Calculated properties

According to r²SCAN+U, CsV2MoO8 (P-1) has a unit-cell volume of 219.0 Å³ and a number of formula units Z of 1.
According to MACE-MPA-0 (machine-learned potential), ordered Sn0.5Ge0.5Sb2Te4 (C2/m) has a unit-cell volume (28 atoms) of 874.5 Å³.